Computed values

[DFT-r2SCAN] CaO₁₀S₆Sb₁₀ [C2/c, no. 15]: elastic constant (C11) = 49.4 GPa, elastic constant (C12) = 15.5 GPa, elastic constant (C13) = 22.3 GPa, elastic constant (C22) = 58.4 GPa, elastic constant (C23) = 12.5 GPa, elastic constant (C33) = 40.6 GPa